Simulation summary

AgCuPbSiTe4 in I-4, tetragonal by OFR2 -> unit cell volume (Z = 2) 491.1 Å³
TaNb2W2Mo in Cmmm, orthorhombic by PET-OMAD-S (machine-learned potential) -> unit cell volume 197.4 Å³, number of formula units Z 2
Mn2O2(BO3) in Cmcm, orthorhombic by HSE06 -> unit cell volume (32 atoms) 311.4 Å³
Li4Cr2H13 in P1, triclinic by r²SCAN -> unit cell volume (Z = 1) 159.2 Å³